Simulation summary

Crystal  Symmetry  Method  Result
NaH2S3  No. 1  r²SCAN+rVV10  unit cell volume (Z = 2) 230.6 Å³
SrZrTeO6  P312  r2SCAN  conventional cell volume 133.8 Å³; number of formula units Z 1